Computed values

Task: estimate the DFT-r2SCAN result for Heusler Ni2NbAl.
Answer: mismatch between the occupied Ni d states and those of Pd 0.58 eV